formula	space group	theory	result
ZrTiO4	Pmma	rigid-ion Morse (force field)	volume of the unit cell 282.1 Å³; number of atoms in the cell 24
BaBi₂O₆	P3̄1m	r2SCAN+rVV10	volume of the unit cell 155.3 Å³; number of formula units Z 1; volume per atom 17.26 Å³